Hf2Pb in I4/mcm by OFR2 → volume of the unit cell 269.4 Å³, number of formula units Z 4, volume per atom 22.45 Å³
Ba3CrO6 in Cmc21 by r2SCAN+U → volume of the unit cell (40 atoms) 807.6 Å³, volume per atom 20.19 Å³
Ca3GaIn2 in Cmmm by rev-vdW-DF2 → volume of the unit cell (Z = 2) 324.1 Å³
Mg2O4Ti in Ima2 by r2SCAN meta-GGA → volume of the unit cell (28 atoms) 299.9 Å³
YSc2Al3N6 in Amm2 by PET-OMAD-S+D3(BJ) (machine-learned potential) → volume of the unit cell (Z = 2) 246.3 Å³
half-Heusler NiSbY by r2SCAN meta-GGA → volume of the unit cell (12 atoms) 253.7 Å³
In4Ni3Pt2 in P3m1 by GGA-PBEsol → volume of the unit cell 155.2 Å³, number of atoms in the cell 9
HfO6Sr2Zr in I4/m by r2SCAN meta-GGA → volume of the unit cell 276.0 Å³, number of formula units Z 2
AgGa5Zr in P4/mmm by r2SCAN meta-GGA → volume of the unit cell (7 atoms) 127.6 Å³
Al2BiS4 in P4/nnc by r2SCAN meta-GGA → volume of the unit cell 693.8 Å³, number of atoms in the cell 28
cristobalite-type AsBO4 in I-4 by GGA-PBEsol → volume of the unit cell 138.9 Å³, number of atoms in the cell 12
β-HgS by GGA-PBEsol → volume of the unit cell 204.2 Å³, number of formula units Z 4, volume per atom 25.53 Å³
MgBi2O6 in P42/mnm by DFT-LDA → volume of the unit cell (18 atoms) 228.4 Å³, volume per atom 12.69 Å³
Ir3O8Rh in Cmmm by MACE-MPA-0 (machine-learned potential) → volume of the unit cell (Z = 2) 265.5 Å³, volume per atom 11.06 Å³
CsI3Pb in Cmcm by PET-OMAD-S (machine-learned potential) → volume of the unit cell 881.0 Å³, number of formula units Z 4
ScTi2RuN in I4/mcm by r2SCAN meta-GGA → volume of the unit cell (Z = 4) 285.1 Å³, volume per atom 14.25 Å³
Ag3O4P in R3c by r2SCAN meta-GGA → volume of the unit cell (hexagonal axes, 48 atoms) 655.1 Å³
B4O7Pb in Pmn21 by HSE06 hybrid DFT → volume of the unit cell 205.4 Å³, number of formula units Z 2, volume per atom 8.560 Å³
Fe2O3 in R-3c by rigid-ion Morse (force field) → volume of the unit cell (hexagonal axes) 285.1 Å³, number of atoms in the cell 30
In2GaPAs2 in P3m1 by GGA-PBE → volume of the unit cell 161.1 Å³, number of atoms in the cell 6
Ge2TiV in Pmm2 by PET-OMat-S (machine-learned potential) → volume of the unit cell (Z = 1) 61.70 Å³, volume per atom 15.42 Å³
AlIn2Sb3 in P-3m1 by r2SCAN+SOC → volume of the unit cell (Z = 1) 159.9 Å³, volume per atom 26.65 Å³
Y3S3Cl in Pm-3m by r2SCAN meta-GGA → volume of the unit cell (Z = 1) 163.0 Å³
ScPOTeSe2 in P1 by HSE06 hybrid DFT → volume of the unit cell 159.1 Å³, number of atoms in the cell 6, volume per atom 26.52 Å³
Ga2O2Zn in P21/c by r2SCAN meta-GGA → volume of the unit cell (20 atoms) 284.2 Å³, volume per atom 14.21 Å³
Mg5MnPt6 in Immm by r2SCAN meta-GGA → volume of the unit cell 368.9 Å³, number of atoms in the cell 24
MnCrFe4Pt2Pd4 in P-1 by PET-OMat-S (machine-learned potential) → volume of the unit cell (12 atoms) 170.3 Å³, volume per atom 14.19 Å³
MgO2Zn in Ima2 by rigid-ion Morse (force field) → volume of the unit cell 396.0 Å³, number of atoms in the cell 32
Cs3AuO3 in P-1 by HSE06 hybrid DFT → volume of the unit cell (14 atoms) 346.8 Å³, volume per atom 24.77 Å³
CaO6SrTiZr in F-43m by MACE-MPA-0 (machine-learned potential) → volume of the unit cell 529.8 Å³, number of formula units Z 4, volume per atom 13.25 Å³
CdLiNaSe4Si in Pc by r2SCAN+rVV10 → volume of the unit cell (Z = 2) 411.2 Å³, volume per atom 25.70 Å³
Li4CuNBr2 in Immm by r2SCAN+D4 → volume of the unit cell (16 atoms) 271.5 Å³